Simulation summary

| crystal | space group | method | result |
|---|---|---|---|
| orthorhombic Eu1 Pb2 Pd1 | Cmcm | r²SCAN | Pb 6s orbital occupancy per atom 1.5; occupied Pb 6s band center relative to the Fermi level -8.68 eV; Pb 6p orbital occupancy per atom 2.5; occupied Pb 6p band center relative to the Fermi level -2.56 eV |
| tetragonal Al2 Pd9 Sn1 | P4/mmm | r²SCAN | Sn 5p orbital occupancy per atom 2.4; occupied Sn 5p band center relative to the Fermi level -4.24 eV |
| rhombohedral Cd2 Cr1 Ga3 O8 | R-3m | r²SCAN+U | Cd 4d orbital occupancy per atom 9.9; occupied Cd 4d band center relative to the valence band maximum -6.64 eV; Ga 4s orbital occupancy per atom 0.5; occupied Ga 4s band center relative to the valence band maximum -5.82 eV; Ga 4p orbital occupancy per atom 0.7; occupied Ga 4p band center relative to the valence band maximum -3.87 eV |
| cubic Au1 Mg1 Zn1 Zr1 | F-43m | r²SCAN | Zr 4d orbital occupancy per atom 3.7; occupied Zr 4d band center relative to the Fermi level -2.54 eV; Au 5d orbital occupancy per atom 9.6; occupied Au 5d band center relative to the Fermi level -5.60 eV; Zn 3d orbital occupancy per atom 10; occupied Zn 3d band center relative to the Fermi level -7.79 eV |
| tetragonal Fe1 Mg1 Mn1 O4 | P4122 | r²SCAN+U | Mn 3d orbital occupancy per atom 4.9; occupied Mn 3d band center relative to the valence band maximum -3.87 eV; Fe 3d orbital occupancy per atom 5.7; occupied Fe 3d band center relative to the valence band maximum -6.09 eV; O 2p orbital occupancy per atom 5.2; occupied O 2p band center relative to the valence band maximum -3.62 eV |
| cubic Al2 C1 Co1 Nb3 | Fd-3m | r²SCAN | Nb 4d orbital occupancy per atom 4.1; occupied Nb 4d band center relative to the Fermi level -2.79 eV; Co 3d orbital occupancy per atom 7.9; occupied Co 3d band center relative to the Fermi level -1.78 eV; Al 3p orbital occupancy per atom 2.4; occupied Al 3p band center relative to the Fermi level -3.26 eV |
| cubic Al1 Rh1 Sc2 | F-43m | r²SCAN | Sc 3d orbital occupancy per atom 1.9; occupied Sc 3d band center relative to the valence band maximum -2.05 eV; Rh 4d orbital occupancy per atom 8.3; occupied Rh 4d band center relative to the valence band maximum -2.74 eV; Al 3p orbital occupancy per atom 2.6; occupied Al 3p band center relative to the valence band maximum -2.57 eV |
| BaP8 | P-1 | r²SCAN | Ba 5p orbital occupancy per atom 6.0; occupied Ba 5p band center relative to the valence band maximum -13.12 eV; P 3p orbital occupancy per atom 3.5; occupied P 3p band center relative to the valence band maximum -4.10 eV |
| CsBiCuBr6 | P1 | r²SCAN+U+rVV10 | Cs 5p orbital occupancy per atom 6.0; occupied Cs 5p band center relative to the valence band maximum -7.02 eV; Bi 6s orbital occupancy per atom 2.0; occupied Bi 6s band center relative to the valence band maximum -9.50 eV; Bi 6p orbital occupancy per atom 2.0; Cu 3d orbital occupancy per atom 9.5 |
| LuTaO4 | P21/c | r²SCAN | O 2p orbital occupancy per atom 4.9; occupied O 2p band center relative to the valence band maximum -2.20 eV |
| triclinic Bi1 Hg1 N1 | P-1 | r²SCAN+rVV10 | N 2p orbital occupancy per atom 3.0; occupied N 2p band center relative to the Fermi level -8.32 eV |
| rhombohedral Mn1 Ni1 Te6 | R-3 | r²SCAN | Te 5p orbital occupancy per atom 4.2; occupied Te 5p band center relative to the Fermi level -3.25 eV |
| monoclinic Li2 Mn1 Pu1 Se4 | P2/m | r²SCAN | Mn 3d orbital occupancy per atom 5.3; occupied Mn 3d band center relative to the Fermi level -3.25 eV; Pu 6d orbital occupancy per atom 2.4; Pu 5f orbital occupancy per atom 5.1; occupied Pu 5f band center relative to the Fermi level -1.62 eV; Se 4p orbital occupancy per atom 4.8 |
| YScMn2Ge2C | Cm | r²SCAN | Y 4d orbital occupancy per atom 2.1; Sc 3d orbital occupancy per atom 1.8; occupied Sc 3d band center relative to the Fermi level -2.40 eV; Mn 3d orbital occupancy per atom 5.7; occupied Mn 3d band center relative to the Fermi level -2.94 eV; Ge 4s orbital occupancy per atom 1.4 |
| monoclinic Br1 Fr6 I5 | C2/m | r²SCAN+rVV10 | I 5p orbital occupancy per atom 5.7; occupied I 5p band center relative to the valence band maximum -0.28 eV; Br 4p orbital occupancy per atom 5.8; occupied Br 4p band center relative to the valence band maximum -0.73 eV |
| La4Co3In16 | P4/mmm | r²SCAN | La 5d orbital occupancy per atom 2.5; occupied La 5d band center relative to the Fermi level -2.28 eV; La 4f orbital occupancy per atom 0.1; occupied La 4f band center relative to the Fermi level -1.31 eV; Co 3d orbital occupancy per atom 8.0; occupied Co 3d band center relative to the Fermi level -1.42 eV |